Calculated properties

CoAu₂AlO₄ (R3̄m, rhombohedral) | DFT (r2SCAN) | E_f -1.51 eV/atom
PtCrO₄ (I4₁md, tetragonal) | DFT (r2SCAN) | C11 484 GPa | C12 60.5 GPa | C13 178 GPa | C33 495 GPa | C44 120 GPa | C66 24.6 GPa
Mo3P (I-42m) | DFT (r2SCAN) | L* 83 | redness (a*) -1 | b* coordinate in CIELAB colour space 2
Sc₂RhSi (Amm2, orthorhombic) | DFT (r2SCAN) | unscreened intraband plasma energy 3.25 eV | lowest unscreened intraband plasma energy over electric-field directions 2.30 eV | lowest bulk plasmon energy 14.71 eV | quasi-static Q_LSPR (−ε_1/ε_2) at 633 nm 0.10 | solar-weighted absorptance of an optically thick sample 42 % | daylight transmittance of a 10 nm film 28 %
Cu₃SiO₄ (I4̄2m, tetragonal) | DFT (r2SCAN) | E_f -1.37 eV/atom
K₄BaH₆ (Cmcm, orthorhombic) | DFT (r2SCAN) | hole eff. mass (a direction) 2.9 m0 | hole mass parallel to the c-axis 4.5 m0 | b-axis hole mass m_h,b 15 m0
ScZrMnSi₂ (C2/m, monoclinic) | DFT (r2SCAN) | C46 1.3 GPa
MgScInGa (Pmmm) | PET-OMat-S (machine-learned potential) | lowest optical phonon frequency at Γ (imaginary shown as negative) 107.8 cm^-1